Simulation summary

GaAlAs2 [P3m1] / PBE+D3(BJ) / calculated band gap 0.8 eV
La2Ti2Sb2O3 [I4/mmm] / DFT (r2SCAN) (remark: the magnetic order is undecided) / largest atom-resolved magnetic moment 0.39 μ_B / saturation magnetisation μ_0M_s 0.08 T / modulus of the electron spin polarization P(EF) 9 % / ferromagnetic stabilization energy relative to the lowest competing magnetic order 0.2 meV per magnetic atom
LiHg2In2 [Immm] / r2SCAN, for the best-conducting or the mean polarisation / lowest plasmon energy ħω_p (highest-conductivity or averaged polarization) 10.15 eV
BaMgGa2C6 [R3m] / DFT (r2SCAN) / E_f -0.1 eV per atom